Simulation summary

Within r²SCAN+rVV10, MnHf3Se8 (R-3m) is found to have an average volume per atom of 25 Å3/atom.

Within DFT (r2SCAN), Y3Ru2Tl (P4/mmm) is found to have an average volume per atom of 22 Å3/atom.

Within DFT (PBEsol), Ni6Ge2Si (P-62m) is found to have an average volume per atom of 11 Å3/atom.

SrBi15Ti12O48 (P1) was studied in DFT (r2SCAN), where its average volume per atom equals 13 Å3/atom.

Within PET-OMAD-S (machine-learned potential), ScNaS2 (R-3m) is found to have an average volume per atom of 24 Å3/atom.

Within GFN1-xTB (tight binding), InAl3P4 (Amm2) (pressure: 6 GPa) is found to have an average volume per atom of 21 Å3/atom.

CaHfRh2 (P4/mmm) was studied in DFT (r2SCAN), where its average volume per atom equals 19 Å3/atom.

Within r²SCAN+rVV10+SOC, Ce2N2Se (P-3m1) (-2% biaxial strain parallel to (0001)) is found to have an average volume per atom of 18 Å3/atom.